DFT results

We ran PET-MAD-S 1.6 (machine-learned potential) on CaAu₂GeS₂Se₂ in C2 and found that its unit cell volume is 411.6 Å³ and its number of atoms in the cell is 16.
We ran PBE on Fe₆Sn₄C in P6₃/mmc and found that its unit cell volume is 328.9 Å³ and its number of formula units Z is 2.